Calculated properties

K4Cu2SbAs in #38 / DFT-HSE06 / calculated min. direct gap 1.90 eV / calculated band gap with SOC 1.72 eV / calculated SOC-corrected minimum direct gap 1.88 eV
lime (CaO), Ce_Ca, under the most favorable growth conditions for the defect / r2SCAN with HSE06 band edges (remark: further charges may be stable) / defect formation energy ΔHD,q (q = +2, EF = EV) -6.59 eV / defect formation energy ΔHD,q (q = +1, EF = EV) -3.81 eV
Sc6C2Bi3 in I4/mmm / DFT-r2SCAN / free-carrier plasma energy without interband screening 1.74 eV / unscreened plasma energy (minimum over polarisation directions) 0.79 eV / energy of the lowest plasmon mode 15.79 eV / total solar absorptance of an opaque surface 59 % / daylight transmission at 10 nm thickness 32 % / hyperbolic bandwidth 0.00 eV
ZnWN2 in P63mc, Zn 2p core level, reference: zinc, in space group 194 / DFT-r2SCAN / binding energy relative to the Fermi level 1022.69 eV / core-level binding energy shift 0.89 eV / ΔBE (initial-state contribution) 0.22 eV / core-level shift due to final-state effects 0.67 eV
C11H24BrNO2 in #2 / r2SCAN+rVV10 shifted to the HSE06 gap / n∞ 1.60 / clamped-ion dielectric permittivity ε(∞) 2.55 / real part of the complex refractive index at 589 nm 1.61 / birefringence Δn at long wavelengths 0.037 / birefringence at a wavelength of 589 nm 0.038 / Abbe number (νd) 56
LaHfPt2Ge2 in #164 / DFT-PBEsol / frequency of the lowest Γ-point optical mode (negative values denote imaginary frequencies) -36.63 cm^-1
Ca2NiAs2 in #12 / DFT-r2SCAN / Drude plasma energy ħΩ_p 2.60 eV / rms electron group velocity at EF 3.54 ×10⁵ m/s / figure of merit ρ0λ 28.8 ×10⁻¹⁶ Ω m² / smallest intraband plasma frequency 1.05 eV / ħω_p (max) 3.88 eV / product of resistivity and electron mean free path along the most favourable axis 15.4 ×10⁻¹⁶ Ω m²
SrCaMo2O8 in #119 / DFT-r2SCAN (remark: signs depend on the cell's orientation) / second-order NLO tensor element d31 -0.24 pm/V
Mn2Au (001) [I4/mmm]/Nb3Ge (100) [Pm-3n] junction / r2SCAN+rVV10 / work of interfacial separation 3.43 J m-2 / shortest nearest-neighbor distance across the interface 2.49 Å / work function of the film minus that of the substrate 0.240 eV
Nb3W5 in #229 / DFT-PBEsol / incompressibility 270 GPa
Ac2PtBiSb in P-6m2 / r2SCAN+D4 / atomic volume 32.3 Å³ per atom
β-InSe / r2SCAN + spin-orbit coupling (remark: The undoped crystal's own electrons and holes change the coefficient by 10 μV/K or more up to 10¹⁸ per cm³ at 900 K, and the second set's often at heavier doping and lower temperature too. Those values hang on the gap, and on giving electrons and holes the same relaxation time. r2SCAN usually makes a gap too narrow. HSE06 gives these bands a gap of 1.18 eV) / σaa/τ at zero doping and T = 600 K 0.00052 ×10¹⁸ per Ω m s / σaa/τ at zero doping and T = 900 K 0.016 ×10¹⁸ per Ω m s / c-axis electrical conductivity per relaxation time σ/τ of the undoped material at 600 K 0.0012 ×10¹⁸ per Ω m s / c-axis electrical conductivity per relaxation time σ/τ of the undoped material at 900 K 0.032 ×10¹⁸ per Ω m s
Fe13Co3 in #123 / DFT-r2SCAN / net spin moment 2.48 Bohr magnetons per atom
Ba2FeO3F in #129, at a temperature of 300 K / r2SCAN+U / frequency ω at which the normalized cumulative κL of 100 nm grains reaches 50% 71 cm^-1 / frequency ω at which the normalized cumulative κL of 100 nm grains reaches 90% 323 cm^-1
TlCeIn2I6 in R3 / r2SCAN+U / calculated min. direct gap 1.71 eV / calculated band gap with SOC 1.61 eV
LaCu3Si in #107 / DFT-r2SCAN / CIELAB lightness L* 80 / redness (a*) 3 / yellowness (b*) 8 / C*ab 8
ScGeO in #129, (101)-oriented surface / DFT-r2SCAN / surface energy γ 0.87 J m-2
NdZr15O32 in #1 / PBE0 / atomic volume 12.0 Å³ per atom
Li4Bi3 in #139 / DFT-r2SCAN / second-largest principal plasma energy ħω_p as a fraction of the largest 1 / solar absorptance of a flat surface 34 % / plasmonic FOM (−Re ε/Im ε) at 633 nm 0.00 / R at 633 nm 66 % / polarization contrast in reflectance at 633 nm 15 points
tetragonal ZnF2, Cu_i / r2SCAN with HSE06 band edges / luminescence band width at 300 K for capture of an electron by the defect with charge +2 0.81 eV
Ti2FePt in #123 / DFT (LDA) / atomic volume 13.4 Å³ per atom
ZrCo4Ga in #216 / DFT-r2SCAN / reflectance at 450 nm 55 % / reflectance at 550 nm 62 % / reflectance at 633 nm 62 % / reflectance at 650 nm 62 %
CsRb2CrH6 in Fm-3m / r2SCAN + spin-orbit coupling / magnetocrystalline anisotropy K 0.00 MJ/m³ / magnetocrystalline anisotropy energy 0.00 meV per magnetic atom
SrMg9Au2 in #141 / DFT-r2SCAN / average QTAIM charge of Sr 1.31 e / average QTAIM charge of Au -4.48 e